Simulation summary

DFT (r2SCAN) gives MnAl3 (Pmmn, #59) a total spin moment of 0.00 μB/formula unit.